Computed values

r2SCAN run on Y2Au4Zn3In (P-4m2) finished: calculated bandgap energy = 0.00 eV
SG4 run on Ti3Au2Ga (P4/mmm) finished: calculated bandgap energy = 0.00 eV
HSE06 run on Tl2CdGeS4 (I-42m) finished: calculated bandgap energy = 1.62 eV
HSE06 run on ZrSn3O8 (Immm) finished: calculated bandgap energy = 3.56 eV
PBEsol+DMFT run on Ti2Al (P-62m) finished: calculated bandgap energy = 0.00 eV
SCAN+rVV10 run on MgCo2B2(100) surface (I4/mmm), slab thickness = 3.4 Å finished: calculated bandgap energy = 0.00 eV
HSE06 run on PbZr0.75Hf0.25O3 (Pbam), random solid solution finished: calculated bandgap energy = 3.85 eV
HSE06 run on TlErTe2 (R-3m) (remark: 4f levels left out) finished: calculated bandgap energy = 0.96 eV
r2SCAN run on K2CuPu3O12 (C2/m) finished: calculated bandgap energy = 0.84 eV
r2SCAN run on Y4RuIr (P21/c) finished: calculated bandgap energy = 0.00 eV
HSE06 run on Zn0.375Mg0.625V2O4 (I41/a), random alloy finished: calculated bandgap energy = 2.79 eV
HSE06 run on BaGa2TeO6 (C2/c) finished: calculated bandgap energy = 4.44 eV
HSE06 run on Cd3(C4O4)2(OH)2 (C2/m) finished: calculated bandgap energy = 3.33 eV
r2SCAN run on Zr3MnPd12 (P4/mmm) finished: calculated bandgap energy = 0.00 eV
r2SCAN run on La2Ru4IrB4 (Fmmm) finished: calculated bandgap energy = 0.00 eV
HSE06 run on Mg4IrBi (C2/c) finished: calculated bandgap energy = 0.00 eV